At the PET-OMAD, Reuss's bound at 300 K (on a structure that the potential relaxed and DFT didn't) level, Hf2N in P-3m1 shows a Reuss bulk modulus at room temperature from a machine-learning interatomic potential of 164 GPa.